Computed values

Crystal, Space group, System, Theory, Remark, Result, observed
LaCuCdAs2, P3m1, -, DFT-PBEsol, -, c11 140.7 GPa; c12 42.18 GPa; c13 36.89 GPa; c33 73.86 GPa; c44 -1.39 GPa, -
monoclinic Ba2Mg2Sb3, #12, -, r2SCAN + spin-orbit coupling, "The undoped crystal's own electrons and holes change the coefficient by 10 μV/K or more up to 10¹⁸ per cm³ at 600 K and up to 10¹⁹ at 900 K, and the second set's often at heavier doping and lower temperature too. Those values hang on the gap, and on giving electrons and holes the same relaxation time. r2SCAN usually makes a gap too narrow. HSE06 gives these bands a gap of 0.68 eV", "Seebeck coefficient α without doping (third most conductive axis, T = 300 K) 50 μV/K; Seebeck coefficient α without doping (third most conductive axis, T = 600 K) -20 μV/K", -
orthorhombic Mg2Pd2Al, #71, -, PET-OMAD-S (machine-learned potential), -, lowest zone-center optical phonon frequency (negative if imaginary) 66.11 cm-1, -
Sr2ZnMoO6, I4/m, electrons, HSE06 + spin-orbit coupling, -, "Seebeck coefficient (1e+18 cm⁻³ doping, 900 K) -808 μV/K; Seebeck coefficient (1e+19 cm⁻³ doping, 900 K) -610 μV/K; Seebeck coefficient (1e+20 cm⁻³ doping, 900 K) -412 μV/K; Seebeck coefficient (1e+21 cm⁻³ doping, 900 K) -220 μV/K", -
monoclinic Ag2ZrTe3, #12, electron carriers, HSE06 + spin-orbit coupling, -, "Seebeck coefficient (1e+18 cm⁻³ doping, 300 K) -583 μV/K; Seebeck coefficient (1e+19 cm⁻³ doping, 300 K) -385 μV/K; Seebeck coefficient (1e+20 cm⁻³ doping, 300 K) -187 μV/K; Seebeck coefficient (1e+21 cm⁻³ doping, 300 K) -16 μV/K", -
Sr4GaTaO8, Cmmm, -, DFT-r2SCAN, -, formation energy per atom -3.04 eV per atom, -
tetragonal rutile SnO2, -, -, DFT-PBEsol, -, "lowest zone-center optical phonon frequency (negative if imaginary) 103.6 cm-1; lattice thermal conductivity at 300 K, averaged over x, y and z 36.17 W m⁻¹ K⁻¹; lattice thermal conductivity perpendicular to the c axis at 300 K 30.03 W m⁻¹ K⁻¹; lattice thermal conductivity κ_L along c at 300 K 48.45 W m⁻¹ K⁻¹; isotropic average of the lattice thermal conductivity tensor at 300 K in the absence of isotopic disorder 38.08 W m⁻¹ K⁻¹", "thermal conductivity = 30.3 W/(m K) (ceramic, 311 K, 98% SnO2, bulk density 6.62 g/cm3), thermal conductivity = 55 W/(m K) (rutile, in the basal plane), thermal conductivity = 51.4 W/(m K) (tetragonal, single crystal, along c, 298 K, laser flash)"
monoclinic Nb2WSe2S4, #8, -, r2SCAN+rVV10, -, "single-layer thickness (outermost atoms, center to center) 3.26 Å; strain ε of the layer when freed from the bulk 0.0 %; center-to-center distance between adjacent layers in the bulk 6.22 Å; shortest interlayer contact 3.55 Å", -